DFT results

Formula; Space group; Method; Result
I1 O8 P2 U1; C2/m; r2SCAN; "unit cell volume 467.8 Å³; number of formula units Z 2"
Br2 C1 Se4; Pna2_1; rVV10; "unit cell volume (28 atoms) 755.4 Å³; volume per atom 26.98 Å³"
Nb1 O5 Ta1; Pmn2_1; PBEsol; "unit cell volume 193.7 Å³; number of formula units Z 2"
Co1 Fe1 Ir2; P4/mmm; SevenNet-0 (machine-learned potential); "unit cell volume 51.20 Å³; number of formula units Z 1"